In2NZr4 (#141) by r2SCAN -> ρph(300 K) along the best-conducting direction (r2SCAN, SOC-corrected where applicable) 112.85 uOhm cm